Simulation summary

Within MS-B86bl, SnTe (F-43m) is found to have a unit cell volume (8 atoms) of 370.9 Å³.
antifluorite dimagnesium plumbide was studied in r2SCAN meta-GGA, where its unit cell volume (Z = 4) equals 322.6 Å³.
Within PET-OMAD-S (machine-learned potential), InSc₂YN₄ (P2/m, no. 10) is found to have a unit cell volume (8 atoms) of 98.18 Å³.
Within r2SCAN+rVV10, iron(II) chloride (P2₁/c, no. 14) is found to have a unit cell volume (6 atoms) of 126.5 Å³.
WTiO4 (Cmmm) was studied in DFT-LDA, where its unit cell volume equals 125.6 Å³ and its number of atoms in the cell equals 12.
RuCu (P4/nmm) was studied in r2SCAN meta-GGA, where its unit cell volume equals 50.76 Å³ and its number of formula units Z equals 2.
PbSnSb₂O₄Cl₂ (Amm2, no. 38) was studied in DFT (PBEsol), where its unit cell volume equals 360.1 Å³ and its number of atoms in the cell equals 20.
CaSb (P6₃/mmc, no. 194) was studied in r2SCAN meta-GGA, where its unit cell volume equals 130.5 Å³ and its number of atoms in the cell equals 4.